Calculated properties

With r2SCAN+U, we obtain for O5 Ti2 Zn2 (P2<sub>1</sub>/m) a volume of the unit cell of 193.7 Å³, a number of formula units Z of 2 and a volume per atom of 10.76 Å³. Calculations on Cu1 Ir2 Zr1 (P4/mmm) with PET-OMat-S (machine-learned potential) yield a unit-cell volume (4 atoms) of 61.18 Å³. With PET-OMat-S (machine-learned potential), we obtain for SrZrPd2Bi2 (R3m) a cell volume (hexagonal axes, 18 atoms) of 473.6 Å³ and a volume per atom of 26.31 Å³. With MACE-MPA-0 (machine-learned potential), we obtain for stannite Cu<sub>2</sub>ZnSnSe<sub>4</sub> a unit cell volume of 382.8 Å³, a number of atoms in the cell of 16 and a volume per atom of 23.92 Å³. With MACE-MPA-0 (machine-learned potential), we obtain for Fe1 Mn1 Ni1 Pt1 (Cmmm) a cell volume (Z = 4) of 209.6 Å³. With DFT (PBE), we obtain for C1 Nb2 Ni2 Ti2 (I-4m2) a cell volume V of 774.5 Å³ and a number of formula units Z of 8. Calculations on PbSnTe2 (Pmmn) with DFT (PBEsol) yield a unit cell volume (8 atoms) of 258.3 Å³ and a volume per atom of 32.29 Å³. With DFT (r2SCAN), we obtain for Ir1 Pt1 Se3 Te1 (P2/m) a volume of the conventional unit cell (Z = 2) of 274.8 Å³. Calculations on P (Cmce) with r2SCAN+D3(BJ) yield a cell volume (8 atoms) of 155.2 Å³. Calculations on Co1 Pt1 (Pm-3m) with DFT (PBE) yield a conventional cell volume (2 atoms) of 27.33 Å³. With r2SCAN0, we obtain for ordered Zn<sub>0.25</sub>Cd<sub>0.5</sub>Hg<sub>0.25</sub>S<sub>0.75</sub>Se<sub>0.25</sub> (Pm) a unit-cell volume of 196.4 Å³ and a number of atoms in the cell of 8. With DFT (r2SCAN), we obtain for Cl1 Na3 O4 W1 (P4/nmm) a volume of the conventional unit cell of 294.1 Å³ and a number of formula units Z of 2. With vdW-DF-cx, we obtain for La3RuSn (Pm-3m) a unit cell volume (5 atoms) of 157.7 Å³. With MACE-MPA-0 (machine-learned potential), we obtain for Ag1 Al5 (C2/m) a cell volume of 199.2 Å³ and a number of atoms in the cell of 12. With r2SCAN+rVV10, we obtain for Al3 C5 Zr3 (P6<sub>3</sub>/mmc) a unit cell volume (Z = 2) of 267.3 Å³ and a volume per atom of 12.15 Å³. Calculations on Cl6 In1 Mg1 V1 (P312) with MACE-MPA-0 (machine-learned potential) (remark: doubtful: it relaxed to a cell whose proportions differ from the given one's by over 8%) yield a unit cell volume (9 atoms) of 257.8 Å³. Calculations on NaLiO8Cl2 (Amm2) with DFT (PBE) yield a unit cell volume of 329.1 Å³ and a number of atoms in the cell of 24. With DFT (PBE), we obtain for As4 Ba3 U1 (I-43m) a unit cell volume of 512.8 Å³ and a number of formula units Z of 2. Calculations on Cd1 Mn1 Te2 (P-3m1) with DFT (PBE) yield a cell volume of 107.3 Å³, a number of atoms in the cell of 4 and a volume per atom of 26.83 Å³. With PET-OMat-S (machine-learned potential), we obtain for Ir5 Mn1 Ta2 (Amm2) a unit-cell volume of 238.4 Å³ and a number of formula units Z of 2. With DFT (PBEsol), we obtain for alpha-quartz SiO2 (P3221) a unit cell volume of 115.5 Å³ and a number of formula units Z of 3. Calculations on Ba1 O9 Pb2 Ti3 (P3m1) with revPBE yield a unit-cell volume (Z = 1) of 202.1 Å³. With DFT (r2SCAN), we obtain for Ag3 F4 K1 (Pm-3m) a volume of the conventional unit cell of 125.1 Å³ and a number of formula units Z of 1. With SevenNet-l3i5 (machine-learned potential), we obtain for HfTi2N3 (P21/m) a unit cell volume of 124.2 Å³ and a number of atoms in the cell of 12.